Simulation summary

At the r2SCAN meta-GGA level, PdNiFe (space group C2/m) shows a net magnetic moment of 1.36 μB/atom.